Calculated properties

MEAM (force field) run on Cr2Co (I4/mmm) (remark: doubtful: it relaxed to a cell whose proportions differ from the given one's by over 8%) finished: unit cell volume = 69.91 Å³, number of atoms in the cell = 6
DFT-r2SCAN run on Y5ScCu4 (P4/mmm) finished: volume of the conventional unit cell (Z = 1) = 225.6 Å³
r2SCAN+rVV10 run on NaB2F7 (P21) finished: unit cell volume = 264.2 Å³, number of atoms in the cell = 20
WC run on BaSrCu4 (P6/mmm) finished: cell volume V = 133.5 Å³, number of formula units Z = 1
SevenNet-l3i5 (machine-learned potential) run on Sc3SiC (Pm-3m) finished: volume of the unit cell (Z = 1) = 87.67 Å³
DFT-PBEsol run on InAl2P2As (Imm2) finished: unit cell volume (Z = 2) = 273.4 Å³
DFT-PBE run on rutile germanium oxide (P4_2/mnm) finished: unit-cell volume = 58.72 Å³, number of formula units Z = 2
DFT-r2SCAN run on Mg3Al2Si3O12 (Ia-3d) finished: unit-cell volume = 1501 Å³, number of formula units Z = 8, volume per atom = 9.380 Å³
HSEsol run on CrSb2 (Pnnm) finished: cell volume (Z = 2) = 136.1 Å³
DFT-PBEsol run on TaMoSi2 (R-3m) finished: unit cell volume (hexagonal axes) = 191.6 Å³, number of formula units Z = 3
DFT-r2SCAN run on AgCu (R-3m) finished: conventional cell volume (hexagonal axes) = 87.46 Å³, number of atoms in the cell = 6
DFT-PBE run on Ag3AuCd4Sb4 (P-43m) finished: unit-cell volume (12 atoms) = 298.7 Å³, volume per atom = 24.89 Å³
DFT-r2SCAN run on KNaBe2F6 (P2_1) finished: volume of the conventional unit cell = 283.4 Å³, number of formula units Z = 2
MACE-MPA-0 (machine-learned potential) run on Pt2GeSi (P2_1/c) finished: volume of the unit cell = 256.6 Å³, number of formula units Z = 4, volume per atom = 16.04 Å³
DFT-PBEsol run on BaPt4CdB2 (I-42m) finished: cell volume (Z = 2) = 321.4 Å³
DFT-PBEsol run on Ba4Au2BiP (Pmmm) finished: conventional cell volume (Z = 1) = 251.5 Å³
r2SCAN+rVV10 run on K2InSb2 (Pnma) finished: volume of the conventional unit cell (40 atoms) = 1501 Å³, volume per atom = 37.52 Å³
rev-vdW-DF2 run on B2 ScPt (Pm-3m) finished: cell volume (2 atoms) = 35.37 Å³
DFT-r2SCAN run on KAgZn2F6 (P4/mmm) finished: unit cell volume = 129.9 Å³, number of formula units Z = 1
DFT-r2SCAN run on Pd2B (Pnnm) finished: volume of the unit cell (Z = 2) = 76.15 Å³, volume per atom = 12.69 Å³
DFT-r2SCAN run on Mg54Ag17 (Immm) finished: unit cell volume (Z = 2) = 2894 Å³
DFT-PBEsol run on SrCu2O2 (I4_1/amd) finished: volume of the unit cell = 287.2 Å³, number of formula units Z = 4
r2SCAN+rVV10 run on CeBi3S6 (P2_1/m) finished: cell volume (20 atoms) = 514.6 Å³, volume per atom = 25.73 Å³
DFT-r2SCAN run on Sc2RuAg3 (P4/mmm) finished: unit cell volume (6 atoms) = 106.6 Å³, volume per atom = 17.77 Å³